Simulation summary

Q: What does r²SCAN+rVV10 give for non-crystalline Hf0.52Lu0.48O1.76 (remark: a learned potential made the glass)?
A: The density is 9.336 g cm⁻³, the Young's modulus is 140.149 GPa, the average cation coordination number is 6.277, the average distance between bonded atoms is 2.169 Å and the per-atom formation energy is -3.759 eV per atom.

Q: What does DFT (r2SCAN) give for half-Heusler PtMgSb (+1% biaxial (110) strain at constant perpendicular cell length)?
A: The calculated energy gap is 0.00 eV.

Q: What does DFT (r2SCAN) give for copper(II) arsenate (Cu3(AsO4)2) [#2]?
A: The vibrational free energy at 50 K is 71 meV/atom, the vibrational free energy at 100 K is 70 meV/atom, the vibrational free energy at 200 K is 60 meV/atom, the vibrational free energy at 298 K is 43 meV/atom, the vibrational free energy at 600 K is -44 meV/atom and the vibrational free energy at 1000 K is -213 meV/atom.

Task: estimate the r²SCAN + SOC result for Ti2CrCoIr2Ga2 [P-4m2].
Answer: magnetocrystalline anisotropy K -2.08 MJ/m³, E_MAE -0.72 meV per magnetic atom and spin magnetization μ₀M 0.10 T

Task: estimate the DFT (r2SCAN) result for delafossite copper aluminum oxide [#166] (ε = +3% along [1-100], all other strain components zero).
Answer: ΔE vs. the undeformed cell 8.001 meV/atom and uniaxial stress (+ tensile, − compressive) 8.757 GPa

Task: estimate the DFT (r2SCAN) result for Sn2Ag2Mg2Sr [#166].
Answer: CIE L* 75, a* 2, b* (CIELAB color) -3 and chroma C* 4

Task: estimate the DD-r²SCANH result for rock salt zinc oxide.
Answer: calculated largest E_g near the Fermi energy 3.216 eV and calculated energy gap between occupied and unoccupied states 3.216 eV
When ZnO (adamantine, P63mc) is measured, the band gap is 3.3 eV (300 K).

Task: estimate the GW (G0W0@r²SCAN) result for AlCdSbTe [#160].
Answer: calculated energy gap 2.00 eV

Task: estimate the phonons at Γ and the response to a field (r²SCAN+D4) result for AuAsS [#29].
Answer: static dielectric constant ε_s (AMSET input) 15.7 and effective POP energy 17 meV

Task: estimate the DFT (r2SCAN) result for NbTaSi2P2 [#6] (remark: doubtful: the cell's symmetry or starting geometry may have kept it from a lower structure).
Answer: E_f -0.35 eV per atom

Task: estimate the DFT (r2SCAN) result for HfNiAl [P-62m].
Answer: density 9.51 g cm⁻³, decomposition energy (negative if stable) -65 meV/atom, energy of cohesion 5.57 eV per atom and N(E_F) 0.33 per eV per atom

Q: What does rVV10 give for Hf5S3Se5Te2 [#156] (biaxially strained by +3% in the (0001) plane)?
A: The near-Fermi-level density of states (DOS, window half-width ≈ 0.4 eV) is 0.246 states/eV per atom, the ΔE vs. the undeformed cell is 15.83 meV/atom and the direction-averaged in-plane stress σ_ip (positive for tension) is 3.255 GPa.

Task: estimate the r²SCAN+rVV10 with HSE06 band edges result for the rhombohedral cadmium cyanamide (11-20)/fluorite calcium fluoride (110) interface.
Answer: valence band step from CaF2 to CdCN2 4.09 eV and conduction band step from CaF2 to CdCN2 -1.81 eV

Task: estimate the DFT (r2SCAN) result for HfTiZn [I4mm].
Answer: plasma energy ħω_p 3.92 eV, r.m.s. Fermi speed 3.54 ×10⁵ m/s, resistivity–mean free path product (ρλ) 12.1 ×10⁻¹⁶ Ω m², lowest free-carrier plasma energy 3.16 eV, largest intraband plasma frequency 4.25 eV and ρ_0λ along the best axis 10.3 ×10⁻¹⁶ Ω m²

Q: What does hybrid DFT (HSE06) give for Hg2AuInS4 [I-42m]?
A: The calculated smallest direct gap is 0.25 eV, the calculated band gap with SOC is 0.16 eV and the calculated spin-orbit-corrected direct band-gap energy is 0.16 eV.

Task: estimate the DFT (r2SCAN) result for AlFe6Ge [#187].
Answer: d ln M/d ln V 0.83 and bulk modulus under hydrostatic loading 140 GPa

Task: estimate the DFT (r2SCAN) result for Al2CaSiO6 [#9].
Answer: Si a-axis RMS displacement at 298 K 0.055 Å, rms displacement u_rms of Si along [010] at T = 298 K 0.058 Å, rms vibrational amplitude of silicon in the c direction at 298 K 0.057 Å, O a-axis RMS displacement at 298 K 0.072 Å, rms displacement u_rms of O along [010] at T = 298 K 0.073 Å and rms vibrational amplitude of oxygen in the c direction at 298 K 0.072 Å

Task: estimate the DFT (r2SCAN) result for BaRhPdAs2 [I-4m2].
Answer: Ba 5d partial density of states at the Fermi level per eV per Ba atom 0.61, Rh 4d partial density of states at the Fermi level per eV per Rh atom 1.13, Pd 4d partial density of states at the Fermi level per eV per Pd atom 0.52, As 4s partial density of states at the Fermi level per eV per As atom 0.033 and As 4p partial density of states at the Fermi level per eV per As atom 0.61

Q: What does DFT (r2SCAN) give for a neutral Zr vacancy in Zr3Al4C6 [R-3m] (site 6c at 0 0 0.39, Zr-rich)?
A: The formation enthalpy is 7.77 eV.

Task: estimate the r²SCAN+U result for SrMnS2O8 [#148] (T = 300 K).
Answer: lattice thermal conductivity (κ_l) along [100] 1.8 W/(m·K), b-axis lattice thermal conductivity 1.8 W/(m·K) and LTC along the c-axis 1.5 W/(m·K)

Q: What does DFT (r2SCAN) give for AlMg2Sr [#63]?
A: The average volume per atom is 27.5 Å³ per atom.

Q: What does r²SCAN+rVV10 give for monolayer PtSe2 on As(0001)?
A: The unrelaxed work of separation W_sep is 0.346 J m-2, the interlayer spacing at the contact is 2.824 Å, the work function Φ of the contact is 4.292 eV and the vacuum level change (sheet-covered minus bare surface) is 0.224 eV.

Task: estimate the r²SCAN+U result for Ti2Mn2LaSr3O12 [#1].
Answer: elastic constant C44 89.5 GPa, elastic constant C55 97.4 GPa, elastic constant C66 89.8 GPa, elastic constant C14 -16.9 GPa, elastic constant C15 3.1 GPa and elastic constant C16 7.8 GPa

Q: What does hybrid DFT (HSE06) give for BiYF6 [Fm-3m]?
A: The calculated minimum direct band gap is 6.928 eV.